Simulation summary

Compound  Space group  System  Functional  Seebeck coefficient α for a doping density of 1e+18/cm³ at 300 K [μV K⁻¹]  Seebeck coefficient α for a doping density of 1e+19/cm³ at 300 K [μV K⁻¹]  Seebeck coefficient α for a doping density of 1e+20/cm³ at 300 K [μV K⁻¹]  Seebeck coefficient α for a doping density of 1e+21/cm³ at 300 K [μV K⁻¹]
GaSi3C3N  Pm  holes  r²SCAN + spin-orbit coupling  495  300  133  56